Computed values

Al6PAs5 (R3, no. 146)
functional: DFT-r2SCAN
unit cell volume (hexagonal axes, 36 atoms): 808.1 Å³

Zn4Te3O (P-43m, no. 215)
functional: DFT (LDA)
unit cell volume: 177.3 Å³
number of atoms in the cell: 8
volume per atom: 22.17 Å³

MgCa4Te3Se2 (Cm, no. 8)
functional: DFT-r2SCAN
unit cell volume: 580.4 Å³
number of atoms in the cell: 20
volume per atom: 29.02 Å³

NiCu4La (Cmmm, no. 65)
functional: DFT-PBEsol
unit cell volume: 178.5 Å³
number of formula units Z: 2

NpCuSe2 (P21/c, no. 14)
functional: DFT-r2SCAN
unit cell volume (Z = 4): 356.2 Å³

Ga4Co8Fe3Mn (R-3m, no. 166)
functional: DFT-r2SCAN
unit cell volume (hexagonal axes): 547.7 Å³
number of atoms in the cell: 48

VTaCu6S8 (P-4m2, no. 115)
functional: DFT-r2SCAN
unit cell volume (16 atoms): 321.3 Å³

AgZn (Fd-3m, no. 227)
functional: r2SCAN+SOC
unit cell volume: 504.0 Å³
number of formula units Z: 16
volume per atom: 15.75 Å³